crystal	symmetry	case	theory	depth of the dopant acceptor level from the nearest band edge [eV]
Na2Ag2GaAl3O8	P1	Be on Al's site	derived from HSE06, and from the study of a defect (r2SCAN, against HSE06's band edges, with one trapped carrier's self-interaction removed)	1.52
γ-tristrontium tungstate	-	Na_Sr center	derived from HSE06, and from the study of a defect (r2SCAN, against HSE06's band edges)	1.47